DFT results

We ran r²SCAN+rVV10 on BaCa3Au6Cu2 [R3m] and found that its unit cell volume (hexagonal axes) is 744.8 Å³, its number of formula units Z is 3 and its volume per atom is 20.69 Å³.
We ran r2SCAN meta-GGA on Cu$_{2}$Pt$_{9}$Rh [P4/mmm, #123] and found that its conventional cell volume is 175.3 Å³ and its number of atoms in the cell is 12.
We ran DFT (PBEsol) on O$_{4}$TaY [P$\bar{4}$m2, #115] and found that its volume of the conventional unit cell (Z = 1) is 67.46 Å³.
We ran r²SCAN+D3(BJ) on ordered In$_{0.25}$Ga$_{0.75}$S [P3m1, #156] and found that its unit-cell volume (8 atoms) is 181.0 Å³.
When La2Ni3Zn [Fmmm] is calculated with r2SCAN meta-GGA, the cell volume V is 959.0 Å³, the number of formula units Z is 8 and the volume per atom is 19.98 Å³.
We ran DFT (PBEsol) on Co2OTe [P3m1] and found that its volume of the conventional unit cell (4 atoms) is 58.69 Å³ and its volume per atom is 14.67 Å³.
When RbCdSbBr3Cl3 [P1] is calculated with SOGGA, the cell volume is 309.0 Å³, the number of atoms in the cell is 9 and the volume per atom is 34.33 Å³.
We ran r²SCAN+rVV10 on As$_{3}$Ba$_{2}$Ta [Cmce, #64] and found that its volume of the unit cell (Z = 8) is 1547 Å³.
When Ag$_{2}$InSn [P2$_{1}$/m, #11] is calculated with PET-OMat-S (machine-learned potential) (remark: doubtful: it relaxed to a cell whose proportions differ from the given one's by over 8%), the conventional cell volume is 176.8 Å³ and the number of formula units Z is 2.
When GaIn$_{7}$Se$_{8}$ [R3m, #160] is calculated with rVV10, the volume of the unit cell (hexagonal axes) is 1441 Å³ and the number of formula units Z is 3.
We ran r²SCAN+rVV10 on PtGeSe [Pca21] and found that its unit cell volume is 220.8 Å³ and its number of atoms in the cell is 12.
We ran PET-MAD-S 1.6 (machine-learned potential) on Al4P3Sb [Amm2] and found that its cell volume is 361.8 Å³, its number of formula units Z is 2 and its volume per atom is 22.61 Å³.
We ran BKS (force field) on alpha-quartz O$_{2}$Si [P3$_{1}$21, #152] and found that its volume of the conventional unit cell is 114.5 Å³ and its number of atoms in the cell is 9.
When Al2GeO5 [Cmcm] is calculated with rigid-ion Morse (force field) (remark: doubtful: it relaxed to a cell whose proportions differ from the given one's by over 8%), the cell volume is 313.0 Å³ and the number of atoms in the cell is 32.
We ran r²SCAN+rVV10 on LaSb$_{2}$Sn [C222$_{1}$, #20] and found that its conventional cell volume (16 atoms) is 475.5 Å³.
We ran r2SCAN meta-GGA on As$_{2}$CdSr$_{2}$ [Cmc2$_{1}$, #36] and found that its unit cell volume is 580.0 Å³, its number of formula units Z is 4 and its volume per atom is 29.00 Å³.